At the r²SCAN level, Ag5F4I [I4/m] (+2.25% biaxial strain in the (001) plane, other dimensions held) shows a calculated smallest direct gap of 1.087 eV.

According to r²SCAN, Ba<sub>2</sub>NpO<sub>6</sub>V [Fm-3m, No. 225] has an energy above hull of 49 meV/atom, a cohesive energy of 6.20 eV/atom and a density of 7.54 g/cm³.

At the r²SCAN+U level, La<sub>2</sub>O<sub>5</sub>V [Pnma, No. 62] shows a volume of 15.4 Å³ per atom.

According to rMS-RPBEl, AlMo<sub>4</sub>TiW<sub>2</sub> [R3m, No. 160] (R3m-type order, 75% pairs of dissimilar atoms) (remark: doubtful: it includes the strain energy of another functional's geometry) has an energy relative to the R-3m order with 100% unlike pairs of 4.421 meV/atom.

According to r²SCAN+U, MnNpO<sub>6</sub>Ra<sub>2</sub> [Fm-3m, No. 225] has a net moment of 0.60 μB per atom.

According to r²SCAN, trechmannite (AgAsS<sub>2</sub>) has a strongest Raman line of 374 cm-1, a strongest Raman line percent of area of 29, a strongest Raman line efficiency of 7100 ×10⁻⁹ per cm per sr, a total Raman efficiency of 24000 ×10⁻⁹ per cm per sr and a mean electronic permittivity of 7.74.

At the r²SCAN+D3(BJ)-ATM level, Ca<sub>2</sub>O<sub>5</sub>RbTa [Immm, No. 71] shows an energy of formation of -3.08 eV per atom.

According to HSE06, Ag<sub>5</sub>Cu [P4/mmm, No. 123] has a lowest optical phonon at the zone centre (negative if imaginary) of 51.62 cm⁻¹.